DFT results

Formula & Space group & Case & Method & Remark & Result & expt. \\
\hline
orthorhombic Ta$_{3}$NiB$_{7}$ & Cmcm, No. 63 & - & r²SCAN & - & ⟨ε$_{2}$^inter⟩ (800–2500 nm) 39 & - \\
Ce7Ni3 & P63mc & - & revPBE & - & spin magnetic moment of Ce 0.29 μB & - \\
Mo3NiRh4 & I4/mmm & - & r²SCAN & - & small-sphere absorption in water over the 400–700 nm range 6.8 μm²/μm³; small-sphere absorption in water over the 700–1350 nm range 2.4 μm²/μm³ & - \\
cubic ScMgRh$_{4}$ & F$\bar{4}$3m, No. 216 & - & r²SCAN & - & small-sphere absorption in water over the 400–700 nm range 13 μm²/μm³; small-sphere absorption in water over the 700–1350 nm range 3.0 μm²/μm³ & - \\
hexagonal Al$_{2}$Mo$_{3}$N$_{6}$ & P6$_{3}$22, No. 182 & - & r²SCAN & - & crystal density 6.67 g/cm³; formation energy with respect to competing phases -13 meV/atom; cohesive energy of the solid 5.76 eV atom⁻¹ & - \\
tetragonal Y$_{2}$Ni$_{3}$CuGe$_{4}$ & P$\bar{4}$m2, No. 115 & - & r²SCAN & - & Ge 4s orbital occupancy per atom 1.4; mean energy of the filled germanium 4s states measured from the Fermi level -9.24 eV; Ge 4p orbital occupancy per atom 3.1; mean energy of the filled germanium 4p states measured from the Fermi level -3.56 eV & - \\
diamond cubic Si & Fd-3m & carriers: holes, per-atom: 0.1 & r²SCAN & - & r2SCAN-calculated critical temperature for superconductivity at a hole doping level of 0.1 per atom 0.5 K; T$_{c}$ (anisotropic, r2SCAN, 0.1 holes/atom) 0.5 K; EPC constant λ at a p-type doping level of 0.1 holes/atom (r2SCAN) 0.35; logarithmic average frequency of the Eliashberg function α²F(ω) from r2SCAN with 0.1 doped holes per atom 32.1 meV & Si (Fd-3m): superconducting temperature 0.4 K (heavily boron-doped) \\
cubic Cs$_{2}$MnI$_{6}$ & Fm$\bar{3}$m, No. 225 & - & GGA-PBEsol & without LO-TO splitting & maximum zone-center phonon frequency (no LO-TO splitting) 207 1/cm & - \\